{"compound": "monoclinic AuAsO2", "space_group": "P2_1/m", "system": "-0.8% biaxial strain parallel to (001)", "method": "DFT-PBEsol", "longest Au bond length in the first coordination shell [Å]": 2.064, "strain perpendicular to the (001) plane [%]": 0.965}